BiInSb2Se6 in Imm2 by WC => cell volume V 525.8 Å³, number of formula units Z 2, volume per atom 26.29 Å³
LaTl2 in P63/mmc by GGA-PBEsol => cell volume V (6 atoms) 171.0 Å³
Te2O5 in P-1 by r2SCAN+D4 => cell volume V (Z = 2) 188.0 Å³, volume per atom 13.43 Å³
B4AlSb5 in Imm2 by PET-OMAD-S (machine-learned potential) => cell volume V 394.0 Å³, number of formula units Z 2
HfSbTe in Immm by r2SCAN+rVV10 => cell volume V 301.0 Å³, number of formula units Z 4
LiBe5H11 in P21/c by r²SCAN => cell volume V 543.3 Å³, number of formula units Z 4
Cs2Cu3Se3 in Cm by GGA-PBEsol => cell volume V (16 atoms) 408.2 Å³
Ta11O2 in P1 by r²SCAN => cell volume V 418.6 Å³, number of atoms in the cell 26
Hf12TeS3 in P1 by SevenNet-l3i5 (machine-learned potential) => cell volume V 319.2 Å³, number of formula units Z 1
KAgTe in P63/mmc by r2SCAN+rVV10 => cell volume V (Z = 2) 184.1 Å³
khatyrkite (CuAl2) by r2SCAN+rVV10 => cell volume V 171.8 Å³, number of formula units Z 4, volume per atom 14.32 Å³
In2GaBP4 in Pm by GGA-PBEsol => cell volume V (Z = 1) 159.9 Å³
RuIn2 in P4/mmm by r²SCAN => cell volume V 63.20 Å³, number of atoms in the cell 3
Li2MgSnS4 in Pc by GGA-PBEsol => cell volume V (16 atoms) 354.3 Å³
La3Ni2N6 in I4/mmm by r²SCAN (remark: not the ground state; doubtful) => cell volume V (Z = 2) 309.3 Å³, volume per atom 14.06 Å³
NiSe in P4/nmm by r2SCAN+rVV10 => cell volume V 71.20 Å³, number of atoms in the cell 4, volume per atom 17.80 Å³